Computed values

compound  space group  functional  average Bader volume per K atom [Å^3]  average Bader volume per Pb atom [Å^3]  average Bader volume per Br atom [Å^3]  average Bader volume per F atom [Å^3]
BrF2KPb  Cmcm  DFT (r2SCAN)  19.3  23.6  40.0  15.2